DFT results

When monoclinic PdNiLa2O6 (P21/c) is calculated with r²SCAN+U, the mean Ni spin moment together with the spin it induces in its surroundings is 2 μB.

When VIrP (Pnma) is calculated with r²SCAN, the mean V spin moment together with the spin it induces in its surroundings is 1.86 μB.